First-principles data

Crystal	Space group	Theory	Result
GaTiF6	P-1	r2SCAN+U	conventional cell volume (Z = 1) 100.2 Å³
Hf$_{3}$TaSb	C2/m	r²SCAN	conventional cell volume (20 atoms) 418.4 Å³; volume per atom 20.92 Å³
CoIBr	I212121	r2SCAN+rVV10	conventional cell volume (Z = 4) 382.2 Å³
rock-salt NaBr	-	r2SCAN+D3(BJ)	conventional cell volume (8 atoms) 204.6 Å³
HfCuPd$_{3}$Zn	R3m	r²SCAN	conventional cell volume (hexagonal axes) 280.4 Å³; number of formula units Z 3
BaLiAgGeSe$_{4}$	I$\bar{4}$	GGA-PBEsol	conventional cell volume 405.3 Å³; number of atoms in the cell 16; volume per atom 25.33 Å³
Ca$_{2}$ScAgTe$_{4}$	P2/m	PET-MAD-S 1.6 (machine-learned potential)	conventional cell volume (8 atoms) 235.4 Å³; volume per atom 29.43 Å³
inverse spinel Mg$_{2}$TiO$_{4}$	Imma	GGA-PBE	conventional cell volume 307.6 Å³; number of atoms in the cell 28
MoNi	P4/mmm	PET-OMat-S (machine-learned potential)	conventional cell volume 26.24 Å³; number of formula units Z 1
Sr$_{2}$NiO$_{4}$	Pbam	r²SCAN	conventional cell volume (Z = 2) 185.5 Å³; volume per atom 13.25 Å³
anti-Ruddlesden-Popper Sr$_{4}$Sb$_{2}$O	-	MACE-MPA-0 (machine-learned potential)	conventional cell volume 433.5 Å³; number of formula units Z 2
MgCrO$_{4}$	I4$_{1}$/amd	MACE-MPA-0 (machine-learned potential)	conventional cell volume 288.1 Å³; number of atoms in the cell 24
Pt4PdZn5	P4/mmm	GGA-PBEsol	conventional cell volume (10 atoms) 139.0 Å³
orthorhombic CaPbO$_{3}$	-	HSE	conventional cell volume (20 atoms) 270.8 Å³; volume per atom 13.54 Å³
BiInO$_{3}$	R3c	GGA-PBEsol	conventional cell volume (hexagonal axes) 430.1 Å³; number of formula units Z 6
BaSiSe$_{3}$	C2/m	GGA-PBEsol	conventional cell volume 555.4 Å³; number of atoms in the cell 20
Sn$_{2}$Ge$_{5}$Pb	R3m	GGA-PBEsol	conventional cell volume (hexagonal axes) 670.8 Å³; number of atoms in the cell 24
ordered Ga$_{0.875}$Al$_{0.125}$Sb	P$\bar{4}$m2	PET-OMat-S (machine-learned potential)	conventional cell volume (16 atoms) 480.7 Å³
Ga$_{6}$N$_{2}$P$_{3}$As	P3m1	r²SCAN	conventional cell volume 210.5 Å³; number of formula units Z 1; volume per atom 17.54 Å³
Al$_{2}$Ti$_{2}$O$_{7}$	C2/c	rigid-ion Morse (force field)	conventional cell volume 529.5 Å³; number of atoms in the cell 44
ordered Zn$_{0.75}$Cd$_{0.25}$S$_{0.25}$Se$_{0.5}$Te$_{0.25}$	Ima2	HSE	conventional cell volume 802.9 Å³; number of atoms in the cell 32
Hg2SnGeAs4	I-4	GGA-PBEsol	conventional cell volume (16 atoms) 427.1 Å³
ordered Ti$_{0.5}$Zr$_{0.5}$Si$_{2}$	Amm2	PET-OMat-S (machine-learned potential)	conventional cell volume 187.3 Å³; number of atoms in the cell 12
K$_{2}$CrO$_{3}$	Cmce	PBE+U	conventional cell volume (Z = 8) 862.6 Å³; volume per atom 17.97 Å³